| Crystal | Space group | Method | Remark | Result |
|---|---|---|---|---|
| C16H13N3O | Pc | r²SCAN+rVV10 | - | ΔE<sub>hull</sub> 173 meV/atom; cohesive energy (E<sub>coh</sub>) 5.26 eV per atom; ρ 1.45 g/cm^3 |
| Na2CuCrF7 | Pnma | r²SCAN+U | - | ΔE<sub>hull</sub> 8 meV/atom; ρ 3.58 g/cm^3 |
| VAsO2Br | P21/m | r²SCAN+U | - | ΔE<sub>hull</sub> 241 meV/atom; ρ 4.81 g/cm^3 |
| NdRbSe<sub>2</sub> | No. 166 | r²SCAN+rVV10 | 4f levels left out | ΔE<sub>hull</sub> 0.0 meV/atom; ρ 5.00 g/cm^3 |